First-principles data

We ran r2SCAN on a neutral La interstitial in La9ScSn2 (P4/mmm) (24-atom cell) and found that its electronic DOS in a window of about ±0.4 eV centered on the Fermi energy is 1.155 states/eV per atom.
When a neutral vacant Ni site (site 3 of 3) in WNi7 (#187) (24 atoms per supercell) is calculated with HSE06 (remark: doubtful: the average over energy may be far from the value at the Fermi level itself, and can even change the other way), the electronic DOS in a window of about ±0.4 eV centered on the Fermi energy is 0.586 states/eV per atom.
When BaCr2GaO8 (#147) (NSP calculation) is calculated with r2SCAN, the electronic DOS in a window of about ±0.4 eV centered on the Fermi energy is 0.762 states/eV per atom and the E − E(FM start) is 85.71 meV per Cr atom.
We ran PBEsol on Ti2FeIr2PdZnGa (#24) (+1.2% strain applied along the [100] axis) and found that its electronic DOS in a window of about ±0.4 eV centered on the Fermi energy is 0.388 states/eV per atom, its spin polarization P close to the Fermi level is 12.51 %, its largest atomic spin magnetic moment is 0.419 Bohr magnetons, its total energy per atom referenced to zero strain is 1.207 meV/atom and its σ_uniaxial (tensile > 0) is 1.877 GPa.
When Co3Zn (#187) is calculated with HSE06, the electronic DOS in a window of about ±0.4 eV centered on the Fermi energy is 0.364 states/eV per atom, the spin polarization P close to the Fermi level is -39.46 %, the elastic constant C11 is -260.8 GPa, the elastic constant C12 is 405.4 GPa, the elastic constant C13 is 37.13 GPa and the elastic constant C33 is 258.0 GPa.
We ran PBEsol on SrZn2Bi2 (#12) and found that its electronic DOS in a window of about ±0.4 eV centered on the Fermi energy is 0.104 states/eV per atom and its highest Gamma-point phonon wavenumber of the calculated cell is 153.2 cm^-1.
We ran r2SCAN on Nb2MoAl (#221) and found that its electronic DOS in a window of about ±0.4 eV centered on the Fermi energy is 0.731 states/eV per atom and its relative energy vs. Fm-3m ordering is -44.23 meV/atom.
We ran v2-sregTM on P substituting for Se (site 1 of 2) in TiPt2S2Se4 (P-3m1) (1 in 16) and found that its electronic DOS in a window of about ±0.4 eV centered on the Fermi energy is 0.380 states/eV per atom.
When HfAgF6 (#123) (P4/mmm atomic arrangement with 33% mixed pairs) is calculated with r2SCAN, the electronic DOS in a window of about ±0.4 eV centered on the Fermi energy is 0.125 states/eV per atom.
We ran HSE06 on Cr3Te2Se2 (C2/m) (no spin) and found that its electronic DOS in a window of about ±0.4 eV centered on the Fermi energy is 0.471 states/eV per atom.
When Rh substituting for Ir in Y2IrSi2 (#12) (1-in-6 replacement) is calculated with HSE12, the electronic DOS in a window of about ±0.4 eV centered on the Fermi energy is 0.421 states/eV per atom.
We ran HSE06 on CoCu6Al7 (#10) and found that its electronic DOS in a window of about ±0.4 eV centered on the Fermi energy is 0.183 states/eV per atom.